DFT results

r2SCAN meta-GGA gives CsLu2Zr2N5 (R-3m) a magnetic moment per formula unit of 0.00 μB.
PBEsol+SOC gives LaTi2Ga2 (I4/mmm) (remark: another spin order may be lower) a net magnetic moment of 1.76 μB/formula unit.